First-principles data

With DFT (r2SCAN), we obtain for Zr2PtSi2 (space group Immm) a cell volume of 169.2 Å³ and a number of formula units Z of 2. With r2SCAN+SOC, we obtain for YZrSnC (space group P-6m2) a unit-cell volume (8 atoms) of 159.7 Å³ and a volume per atom of 19.96 Å³. Calculations on Ca₇PbZr₈(BO₃)₁₆ (space group R-3) with PBE0 yield a unit cell volume (hexagonal axes, Z = 3) of 2762 Å³ and a volume per atom of 11.51 Å³. With DFT (PBE), we obtain for Ni₈P (space group I4/mmm) a conventional cell volume of 193.5 Å³, a number of formula units Z of 2 and a volume per atom of 10.75 Å³. Calculations on lanthanum sulfide (La₂S₃) (space group P-3m1) with PW91 yield a volume of the unit cell (5 atoms) of 135.8 Å³. With r2SCAN+D3(BJ), we obtain for ordered Zr₁.₅Ti₀.₅MoN₃ (space group C2/m) a cell volume of 268.0 Å³ and a number of atoms in the cell of 24. With DFT (PBEsol), we obtain for WSi (space group P-6m2) a unit cell volume (2 atoms) of 29.37 Å³. With r2SCAN+D4, we obtain for W₃MoTe₈ (space group P-6m2) a unit cell volume of 311.0 Å³ and a number of formula units Z of 1. Calculations on LiLuH₄ (space group I4₁/a) with DFT (r2SCAN) yield a volume of the unit cell (24 atoms) of 241.0 Å³. Calculations on Hf₂SiAs₃ (space group P-4m2) with r2SCAN+rVV10 yield a unit cell volume of 107.5 Å³ and a number of formula units Z of 1. With DFT (r2SCAN), we obtain for Ga₄Al₃ (space group C2/m) a unit-cell volume (Z = 2) of 245.0 Å³. Calculations on Fr₂NpF₆ (space group P-3m1) with DFT (r2SCAN) yield a conventional cell volume (9 atoms) of 197.7 Å³. With DFT (PBEsol), we obtain for Ga₄Al₂As₃P₃ (space group C2) a cell volume (Z = 2) of 514.3 Å³. With GFN1-xTB (tight binding), we obtain for ε-titanium monoxide a conventional cell volume (Z = 3) of 60.53 Å³ and a volume per atom of 10.09 Å³. Calculations on Au4CuSn (space group Cmmm) with DFT (PBEsol) yield a cell volume V of 203.3 Å³ and a number of formula units Z of 2. Calculations on Ba2CuO2F2 (space group I4/mmm) with DFT (r2SCAN) yield a unit cell volume (14 atoms) of 223.7 Å³. Calculations on AlPtPd₂ (space group C2/m) with PET-OMAD-S (machine-learned potential) yield a volume of the unit cell (Z = 2) of 114.3 Å³. Calculations on KO₈ (space group F222) with DFT (PBEsol) yield a conventional cell volume of 547.4 Å³, a number of atoms in the cell of 36 and a volume per atom of 15.21 Å³. Calculations on Ti₂Pt₃ (space group I4/mmm) with PET-OMat-S (machine-learned potential) yield a volume of the unit cell of 155.5 Å³, a number of atoms in the cell of 10 and a volume per atom of 15.55 Å³. With DFT (r2SCAN), we obtain for Ti₂GeO₆ (space group P-1) a volume of the unit cell (Z = 2) of 241.2 Å³. With SevenNet-0 (machine-learned potential), we obtain for TiVO₄ (space group Cmcm) a cell volume (Z = 4) of 300.6 Å³. With HSE06+D3(BJ), we obtain for Hf₃S₄Se₂ (space group P3m1) a unit cell volume (Z = 1) of 198.3 Å³. With HSEsol, we obtain for Hg5Cu3 (space group P4/mmm) (remark: doubtful: it relaxed to a cell whose proportions differ from the given one's by over 8%) a unit-cell volume (8 atoms) of 137.9 Å³ and a volume per atom of 17.23 Å³. With TM, we obtain for In₃BP₃Sb (space group Amm2) a volume of the conventional unit cell of 372.4 Å³ and a number of atoms in the cell of 16.